C15 NbCo2 (space group Fd-3m)
functional: DFT (r2SCAN)
magnetic moment: 3.32 μB per formula unit

WVSe2Te2 (space group P-6m2)
functional: rev-vdW-DF2
remark: another spin order may be lower
magnetic moment: 0.77 μB/formula unit

AgCuAl2S4 (space group Pc)
functional: DFT (r2SCAN)
magnetic moment: 0.00 μB per formula unit

Nb2Re4Ni6P11S2 (space group R3m)
functional: DFT (r2SCAN)
magnetic moment: 0.00 μB/formula unit

Li3CrO3F (space group Pm-3m)
functional: r²SCAN+U
remark: the magnetic order is undecided
total magnetic moment per formula unit: 0.00 μB

LuTaN2 (space group R3m)
functional: DFT (r2SCAN)
magnetic moment: 0.00 μB per formula unit

NaTmW2O8 (space group P2/c)
functional: DFT (r2SCAN)
remark: 4f moments left out
total magnetic moment per formula unit: 0.00 μB

Ba3PbCl8 (space group I4/mmm)
functional: r²SCAN+rVV10
net magnetic moment: 0.00 μB per formula unit

CuMnS2 (space group R-3m)
functional: DFT (LDA)
remark: not the ground state
total spin moment per formula unit: 3.96 μB

UNbB4 (space group P6/mmm)
functional: DFT (r2SCAN)
total magnetic moment: 0.00 μB/formula unit

Ba5BiAs2 (space group I4/mcm)
functional: r²SCAN+rVV10
total magnetic moment: 1.00 μB/formula unit

Ta2O5 (space group P6/mmm)
functional: DFT (r2SCAN)
net moment: 0.00 μB/formula unit